DFT results

| crystal | space group | case | functional | remark | result |
|---|---|---|---|---|---|
| orthorhombic CuZn<sub>2</sub>F<sub>6</sub> | Pnnm, orthorhombic | - | r²SCAN+U | - | magnitude of e²qQ/h at the Zn site 3.49 MHz; highest nuclear quadrupole resonance frequency of zinc 1.01 MHz |
| SrLaCuTe3 | Cmcm | - | r²SCAN+rVV10 | - | average Bader volume per Sr atom 20.9 Å3; average Bader volume per La atom 22.7 Å3; average Bader volume per Cu atom 16.9 Å3; average Bader volume per Te atom 43.0 Å3 |
| tetragonal CaCu<sub>2</sub>O<sub>4</sub> | I4<sub>1</sub>/a, tetragonal | substitutional fluorine on the oxygen site (FO) | r²SCAN with HSE06 band edges | - | donor level (+/0) above E<sub>v</sub> 1.58 eV; donor level (+/0) below E<sub>c</sub> 0.69 eV; acceptor level (0/-) above E<sub>v</sub> 1.99 eV; acceptor level (0/-) below E<sub>c</sub> 0.28 eV |
| orthorhombic Ba<sub>2</sub>Au<sub>5</sub>Sn<sub>3</sub> | Ibam, orthorhombic | - | r²SCAN | - | D(E<sub>F</sub>) 0.43 per eV per atom |
| VMnCo4Ga2 | R-3m | - | r²SCAN | - | log-log slope of magnetic moment versus volume 1.03; incompressibility K 188 GPa |
| antiperovskite Mg<sub>3</sub>NSb | - | - | r²SCAN | - | density 4.240 g cm⁻³; ⟨d<sub>NN</sub>⟩ 2.350 angstrom; cell parameter a 4.340 angstrom; mean bond length between the Sb site and its 12 nearest neighbours 3.069 angstrom |
| tetragonal Ag<sub>2</sub>MnGeS<sub>4</sub>(213) slab | I-4, tetragonal | - | r²SCAN | may be polar | surface energy γ 0.56 J/m2 |
| tetragonal SrRhAl<sub>4</sub>Si<sub>2</sub> | P4/mmm, tetragonal | - | DFT-LDA | - | enthalpy of formation -0.57 eV atom⁻¹ |
| hexagonal Nb<sub>2</sub>Co<sub>3</sub>Ge(21-30) slab | P6<sub>3</sub>/mmc, hexagonal | - | r²SCAN | - | surface energy γ 2.49 J/m2 |
| Ba3MgMo2O9 | C2 | - | r²SCAN+U and HSE06 | - | static dielectric constant ε<sub>0</sub> 24.4 |
| orthorhombic ordered Zr<sub>0.5</sub>Ti<sub>0.5</sub>NiPd | Cmmm, orthorhombic | superlattice with 1/1 periodicity | rSCAN | - | N(E) within ~0.4 eV of E<sub>F</sub> 0.712 states/eV per atom |
| hexagonal Mg<sub>3</sub>Pd<sub>2</sub>AuGa<sub>3</sub> | P-62m, hexagonal | - | r²SCAN | - | occupation n_4d per Pd atom 9.5; palladium 4d band centre (filled states only, Fermi level at zero) -3.40 eV; occupation n_5d per Au atom 9.6; gold 5d band centre (filled states only, Fermi level at zero) -5.49 eV; occupation n_4s per Ga atom 1.5; gallium 4s band centre (filled states only, Fermi level at zero) -6.34 eV |
| orthorhombic Pb<sub>3</sub>O<sub>2</sub>Br<sub>2</sub> | Pnma, orthorhombic | - | r²SCAN+rVV10 | - | slope of E<sub>g</sub> versus pressure -95.8 meV/GPa; calculated hydrostatic deformation potential of the gap (dE_g/dlnV) 2.59 eV; calculated hydrostatic deformation potential of the lowest direct gap (dE/d ln V) 2.44 eV; incompressibility K 27.0 GPa |
| tetragonal Hf<sub>3</sub>Si(112) slab | I4/mmm, tetragonal | terminated by Hf<sub>3</sub>Si over Hf<sub>3</sub>Si | r²SCAN | - | vacuum work function 4.05 eV |
| tetragonal CdFe<sub>2</sub>F<sub>6</sub> | P4<sub>2</sub>/mnm, tetragonal | - | r²SCAN+U | - | electron eff. mass (ab plane) 0.53 m_e; m<sub>e</sub>*[001] 0.50 m_e |
| CuPd(110) on top of Mo<sub>2</sub>N(001) (anti-anatase type) | - | - | r²SCAN+rVV10 | - | W<sub>sep</sub> 3.41 J/m2; min(W<sub>sep</sub>, 2γ_metal) 3.41 J/m2; Young's contact angle 42 degrees; interfacial separation 2.22 angstrom |
| monoclinic BiIrO<sub>4</sub> | P2<sub>1</sub>/c, monoclinic | - | r²SCAN | - | EFG tensor eigenvalue V<sub>zz</sub> for Bi 16.2 ×10²¹ V/m²; asymmetry parameter of the electric field gradient at Bi 0.80; magnitude of e²qQ/h at the Bi site 165 MHz; highest nuclear quadrupole resonance frequency of bismuth 26.1 MHz |
| monoclinic K<sub>2</sub>Co<sub>3</sub>O<sub>6</sub> | C2, monoclinic | - | r²SCAN+U | - | Θ<sub>CW</sub> -38 K |
| Sc2(CN2)3 | R-3c | P on N's site, in equilibrium with the phases into which the crystal would decompose | r²SCAN with HSE06 band edges | further charges may be stable | formation energy E<sub>f</sub> of the defect with charge +2 for a Fermi level at the top of the valence band 1.12 eV; formation energy E<sub>f</sub> of the defect with charge +1 for a Fermi level at the top of the valence band 2.31 eV; formation energy E<sub>f</sub> of the defect with charge 0 for a Fermi level at the top of the valence band 3.86 eV |
| orthorhombic CoAsS | Pmn2<sub>1</sub>, orthorhombic | n-type carriers | r²SCAN+SOC | The undoped crystal's own electrons and holes change the coefficient by 10 μV/K or more up to 10¹⁹ per cm³ at 300 K, up to 10²⁰ at 600 K and up to 10²⁰ at 900 K, and the second set's often at heavier doping and lower temperature too. Those values, of which some even have their sign reversed, hang on the gap, and on giving electrons and holes the same relaxation time. r2SCAN usually makes a gap too narrow. HSE06 gives these bands a gap of 0.78 eV | Seebeck coefficient at 600 K and a carrier concentration of 1e+18 cm⁻³ 33 uV/K; Seebeck coefficient at 600 K and a carrier concentration of 1e+19 cm⁻³ 3 uV/K; Seebeck coefficient at 600 K and a carrier concentration of 1e+20 cm⁻³ -171 uV/K; Seebeck coefficient at 600 K and a carrier concentration of 1e+21 cm⁻³ -108 uV/K |
| rhombohedral LuTlPo<sub>2</sub> | R-3m, rhombohedral | - | WC | - | harmonic mean of the directional hole effective masses 0.125 m_e |
| tetragonal ordered MgSn<sub>0.5</sub>Si<sub>0.5</sub>As<sub>2</sub> | I-4, tetragonal | ε<sub>biax</sub> = +2% in the (100) plane, all other strains zero | r²SCAN | - | average electron effective mass 0.11 m_e |
| monoclinic Hf<sub>8</sub>CoAu<sub>2</sub> | C2/m, monoclinic | - | r²SCAN | - | DOS at E<sub>F</sub> with SOC 0.56 per eV per atom |
| Rb3BiO3 | P213 | - | r²SCAN | - | E(VB) − E(VB−1) 0.00 eV |